DFT results

MnHfS2 [P63/mmc] | r2SCAN meta-GGA | density: 7.29 g/cm³ | ΔE vs. competing phases: 57 meV/atom | cohesive energy per atom: 5.22 eV/atom | total density of states (TDOS) at EF: 0.13 per eV per atom
Pb2Au4P3Sb [Cm] | PET-MAD-S 1.6 (machine-learned potential) | volume per atom: 23.5 A^3/atom
chalcopyrite lithium gallium telluride | DFT (PBEsol) | reciprocal of the direction-averaged inverse hole effective mass: 0.332 m_0 | G_Hill: 12.40 GPa | E_Hill: 32.64 GPa | elastic stiffness constant C11: 40.74 GPa | elastic stiffness constant C12: 20.12 GPa | elastic stiffness constant C13: 25.91 GPa
HgCdI4 [Pban] | r2SCAN meta-GGA | r2SCAN mean in-plane electron effective mass me*: 0.26 m_0
Lu2Cs3Br9 [P-3m1] | DFT (PBE) | net magnetization: 0.00 μB/atom
AlScBi2O6 [R3] | r2SCAN meta-GGA | hydrostatic piezoelectric coefficient dh: 32.1 pC/N | minimum principal strain per unit electric field along the polar axis: 6.3 pC/N | maximum shear piezoelectric coefficient: 121.9 pC/N | maximum thickness-shear electromechanical coupling coefficient k²: 44.3 %
HfTi3CN3 [P4mm] | SevenNet-0 (machine-learned potential) | ΔHf: -1.61 eV/atom
RuTiP [P-62m] | DFT (PBE) | net magnetization: 0.00 μB/atom
TiRbCl3 [P-6m2] | DFT (PBE) | net magnetization: 0.00 μB/atom
Cr4MgS8 [R3m], uniaxially strained by +3% along [11-20] | DFT (PBE) (remark: doubtful: the average over energy may be far from the value at the Fermi level itself, and can even change the other way) | DOS within ~0.4 eV of EF: 0.399 states/eV per atom
AgZr3Sc2Sb3 [P63/mcm] | DFT (PBE) | net magnetization: 0.00 μB/atom
Nb3CP [Cmcm] | r2SCAN meta-GGA | calculated band gap Eg: 0.00 eV
body-centered tetragonal indium, uniaxially strained by +2% along [100] | DFT (PBE) (remark: doubtful) | strain energy: 0.115 meV/atom
Ga2Sc [Imma] | r2SCAN meta-GGA | density: 5.77 g/cm³ | ΔE vs. competing phases: -17 meV/atom | cohesive energy per atom: 3.86 eV/atom | total density of states (TDOS) at EF: 0.51 per eV per atom
Cu3InY2O6 [C2/m] | DFT-LDA (remark: doubtful: it includes the strain energy of another functional's geometry) | ΔHf: -2.17 eV/atom
YBrF [P4/nmm] | r2SCAN+rVV10 | ΔHf: -2.69 eV/atom